Simulation summary

Task: estimate the r²SCAN+DMFT at 600 K with a fixed double counting, paramagnetic result for MnIr4 in I4/m.
Answer: DMFT gap in the paramagnetic phase 0.0 eV and largest instantaneous local magnetic moment along one axis from DMFT 2.84 μB